First-principles data

Within r2SCAN, tetragonal Sr2Pd4P3 in I-4m2 is found to have a N_4d(EF) of Sr in states/(eV·Sr atom) of 0.21, a N_4d(EF) of Pd in states/(eV·Pd atom) of 0.30 and a N_3p(EF) of P in states/(eV·P atom) of 0.42.
Within r2SCAN+rVV10, monoclinic NiPtBi4 in P2_1/c is found to have a N_3d(EF) of Ni in states/(eV·Ni atom) of 0.29, a N_5d(EF) of Pt in states/(eV·Pt atom) of 0.13, a N_6s(EF) of Bi in states/(eV·Bi atom) of 0.029 and a N_6p(EF) of Bi in states/(eV·Bi atom) of 0.33.
Within r2SCAN, tetragonal Ca2Pt4CuGa3 in P-4m2 is found to have a N_3d(EF) of Ca in states/(eV·Ca atom) of 0.27, a N_5d(EF) of Pt in states/(eV·Pt atom) of 0.21, a N_3d(EF) of Cu in states/(eV·Cu atom) of 0.14, a N_4s(EF) of Ga in states/(eV·Ga atom) of 0.093 and a N_4p(EF) of Ga in states/(eV·Ga atom) of 0.41.
Hf2ZnN in Cmcm was studied in r2SCAN, where its N_5d(EF) of Hf in states/(eV·Hf atom) equals 0.64, its N_3d(EF) of Zn in states/(eV·Zn atom) equals 0.020 and its N_2p(EF) of N in states/(eV·N atom) equals 0.060.
Within r2SCAN, LiCu2P2 in I4/mmm is found to have a N_3d(EF) of Cu in states/(eV·Cu atom) of 0.11 and a N_3p(EF) of P in states/(eV·P atom) of 0.28.
hexagonal Hf3CoNi2Al3 in P-62m was studied in r2SCAN, where its N_5d(EF) of Hf in states/(eV·Hf atom) equals 0.62, its N_3d(EF) of Co in states/(eV·Co atom) equals 0.79, its N_3d(EF) of Ni in states/(eV·Ni atom) equals 0.35 and its N_3p(EF) of Al in states/(eV·Al atom) equals 0.35.
Within r2SCAN, tetragonal Ni2B in I4/mcm is found to have a N_3d(EF) of Ni in states/(eV·Ni atom) of 0.69 and a N_2p(EF) of B in states/(eV·B atom) of 0.20.
Zn13In in Fm-3c was studied in r2SCAN, where its N_3d(EF) of Zn in states/(eV·Zn atom) equals 0.004, its N_5s(EF) of In in states/(eV·In atom) equals 0.10 and its N_5p(EF) of In in states/(eV·In atom) equals 0.31.
Y2AcS4 in Cmcm was studied in r2SCAN, where its N_4d(EF) of Y in states/(eV·Y atom) equals 0.55, its N_6d(EF) of Ac in states/(eV·Ac atom) equals 0.33, its N_5f(EF) of Ac in states/(eV·Ac atom) equals 0.090 and its N_3p(EF) of S in states/(eV·S atom) equals 0.039.
Within r2SCAN, Ti4Bi2N in I4/mmm is found to have a N_3d(EF) of Ti in states/(eV·Ti atom) of 0.71, a N_6s(EF) of Bi in states/(eV·Bi atom) of 0.019, a N_6p(EF) of Bi in states/(eV·Bi atom) of 0.26 and a N_2p(EF) of N in states/(eV·N atom) of 0.084.
Within r2SCAN+rVV10, TaSe3 in P21/m is found to have a N_5d(EF) of Ta in states/(eV·Ta atom) of 0.38 and a N_4p(EF) of Se in states/(eV·Se atom) of 0.065.
tetragonal LaPt3Si in P4mm was studied in r2SCAN, where its N_5d(EF) of La in states/(eV·La atom) equals 0.77, its N_4f(EF) of La in states/(eV·La atom) equals 0.10, its N_5d(EF) of Pt in states/(eV·Pt atom) equals 0.33 and its N_3p(EF) of Si in states/(eV·Si atom) equals 0.47.
monoclinic MgNi4Sn5 in C2/m was studied in r2SCAN, where its N_3d(EF) of Ni in states/(eV·Ni atom) equals 0.40, its N_5s(EF) of Sn in states/(eV·Sn atom) equals 0.11 and its N_5p(EF) of Sn in states/(eV·Sn atom) equals 0.23.
Hf3FeGa3Ge2 in P-62m was studied in r2SCAN, where its N_5d(EF) of Hf in states/(eV·Hf atom) equals 0.77, its N_3d(EF) of Fe in states/(eV·Fe atom) equals 0.95, its N_4s(EF) of Ga in states/(eV·Ga atom) equals 0.031, its N_4p(EF) of Ga in states/(eV·Ga atom) equals 0.15, its N_4s(EF) of Ge in states/(eV·Ge atom) equals 0.016 and its N_4p(EF) of Ge in states/(eV·Ge atom) equals 0.12.
Within r2SCAN, CaAu2Zn3 in P6/mmm is found to have a N_3d(EF) of Ca in states/(eV·Ca atom) of 0.46, a N_5d(EF) of Au in states/(eV·Au atom) of 0.056 and a N_3d(EF) of Zn in states/(eV·Zn atom) of 0.007.
rhombohedral Sc4NiIr2Zn in R-3m was studied in r2SCAN, where its N_3d(EF) of Sc in states/(eV·Sc atom) equals 0.46, its N_3d(EF) of Ni in states/(eV·Ni atom) equals 0.71, its N_5d(EF) of Ir in states/(eV·Ir atom) equals 0.37 and its N_3d(EF) of Zn in states/(eV·Zn atom) equals 0.010.
Within r2SCAN, monoclinic Sc3Pt3Al8 in C2/m is found to have a N_3d(EF) of Sc in states/(eV·Sc atom) of 0.65, a N_5d(EF) of Pt in states/(eV·Pt atom) of 0.15 and a N_3p(EF) of Al in states/(eV·Al atom) of 0.20.
CaYIrO6 in P-31c was studied in r2SCAN, where its N_3d(EF) of Ca in states/(eV·Ca atom) equals 0.028, its N_4d(EF) of Y in states/(eV·Y atom) equals 0.047, its N_5d(EF) of Ir in states/(eV·Ir atom) equals 1.12 and its N_2p(EF) of O in states/(eV·O atom) equals 0.35.
Within r2SCAN, tetragonal CrNi6Ag in P4/mmm is found to have a N_3d(EF) of Cr in states/(eV·Cr atom) of 1.30, a N_3d(EF) of Ni in states/(eV·Ni atom) of 1.06 and a N_4d(EF) of Ag in states/(eV·Ag atom) of 0.15.
Within r2SCAN+rVV10, YbBi2 in Cmcm is found to have a N_5d(EF) of Yb in states/(eV·Yb atom) of 0.24, a N_4f(EF) of Yb in states/(eV·Yb atom) of 0.58, a N_6s(EF) of Bi in states/(eV·Bi atom) of 0.029 and a N_6p(EF) of Bi in states/(eV·Bi atom) of 0.34.
tetragonal HfWAl6 in P4/mmm was studied in r2SCAN, where its N_5d(EF) of Hf in states/(eV·Hf atom) equals 0.77, its N_5d(EF) of W in states/(eV·W atom) equals 0.76 and its N_3p(EF) of Al in states/(eV·Al atom) equals 0.12.
orthorhombic Zr3AlN in Cmcm was studied in r2SCAN, where its N_4d(EF) of Zr in states/(eV·Zr atom) equals 0.72, its N_3p(EF) of Al in states/(eV·Al atom) equals 0.20 and its N_2p(EF) of N in states/(eV·N atom) equals 0.043.
PdAuBi6 in R-3 was studied in r2SCAN+rVV10, where its N_4d(EF) of Pd in states/(eV·Pd atom) equals 0.13, its N_5d(EF) of Au in states/(eV·Au atom) equals 0.062, its N_6s(EF) of Bi in states/(eV·Bi atom) equals 0.029 and its N_6p(EF) of Bi in states/(eV·Bi atom) equals 0.48.
Cu3CrSe4 in I-42m was studied in r2SCAN, where its N_3d(EF) of Cu in states/(eV·Cu atom) equals 0.41, its N_3d(EF) of Cr in states/(eV·Cr atom) equals 0.48 and its N_4p(EF) of Se in states/(eV·Se atom) equals 0.46.
cubic Ni6Al2B in Fm-3m was studied in r2SCAN, where its N_3d(EF) of Ni in states/(eV·Ni atom) equals 0.59, its N_3p(EF) of Al in states/(eV·Al atom) equals 0.36 and its N_2p(EF) of B in states/(eV·B atom) equals 0.19.
tetragonal CaPd2In2 in P4/nmm was studied in r2SCAN, where its N_3d(EF) of Ca in states/(eV·Ca atom) equals 0.37, its N_4d(EF) of Pd in states/(eV·Pd atom) equals 0.21, its N_5s(EF) of In in states/(eV·In atom) equals 0.083 and its N_5p(EF) of In in states/(eV·In atom) equals 0.55.
hexagonal Zr4InSnN2 in P-6m2 was studied in r2SCAN, where its N_4d(EF) of Zr in states/(eV·Zr atom) equals 0.67, its N_5s(EF) of In in states/(eV·In atom) equals 0.021, its N_5p(EF) of In in states/(eV·In atom) equals 0.20, its N_5s(EF) of Sn in states/(eV·Sn atom) equals 0.028, its N_5p(EF) of Sn in states/(eV·Sn atom) equals 0.20 and its N_2p(EF) of N in states/(eV·N atom) equals 0.074.
cubic Ti3Al in Pm-3n was studied in r2SCAN, where its N_3d(EF) of Ti in states/(eV·Ti atom) equals 0.99 and its N_3p(EF) of Al in states/(eV·Al atom) equals 0.24.
orthorhombic CeTc4P2 in Cmmm was studied in r2SCAN, where its N_5d(EF) of Ce in states/(eV·Ce atom) equals 0.21, its N_4f(EF) of Ce in states/(eV·Ce atom) equals 3.16, its N_4d(EF) of Tc in states/(eV·Tc atom) equals 0.44 and its N_3p(EF) of P in states/(eV·P atom) equals 0.059.
tetragonal La2MgSn9 in P4/mmm was studied in r2SCAN, where its N_5d(EF) of La in states/(eV·La atom) equals 0.50, its N_4f(EF) of La in states/(eV·La atom) equals 0.19, its N_5s(EF) of Sn in states/(eV·Sn atom) equals 0.079 and its N_5p(EF) of Sn in states/(eV·Sn atom) equals 0.40.
Within r2SCAN, ScPt4Zn3 in I4/mmm is found to have a N_3d(EF) of Sc in states/(eV·Sc atom) of 0.44, a N_5d(EF) of Pt in states/(eV·Pt atom) of 0.13 and a N_3d(EF) of Zn in states/(eV·Zn atom) of 0.007.
Within r2SCAN, SrRu2O8 in C2/c is found to have a N_4d(EF) of Sr in states/(eV·Sr atom) of 0.077, a N_4d(EF) of Ru in states/(eV·Ru atom) of 1.07 and a N_2p(EF) of O in states/(eV·O atom) of 0.43.